Calculated properties

| Formula | Space group | System | Theory | Remark | Surface energy [J/m²] |
|---|---|---|---|---|---|
| (11-20) Cu2NaKTe2 surface | P-3m1, trigonal | film thickness 4.4 Å | r²SCAN+SOC | doubtful: it includes the strain energy of another functional's geometry | 0.4 |
| (112) FeBaO4 surface | I41/a, tetragonal | - | r²SCAN | - | 0.4 |
| (111) VNa5O5 surface | Pbcm, orthorhombic | terminated by a half-occupied layer of Na4O2, with 2 Na beneath | r²SCAN | - | 0.5 |
| (100) NiBaF4 surface | Cmc21, orthorhombic | terminated by a half-occupied layer of NiBaF4, with NiBaF4 beneath | r²SCAN+U | - | 0.6 |
| (211) Co3MnTi4 surface | Im-3m, cubic | - | r²SCAN | - | 2.5 |
| TaNb | P42/mmc | (100) surface | r²SCAN | - | 2.5 |
| CdTe | Pa-3 | (211) surface | r²SCAN+rVV10 | - | 0.4 |
| (10-10) Ga2Ti6As surface | P-62m, hexagonal | film thickness 18.1 Å | r²SCAN | - | 2.3 |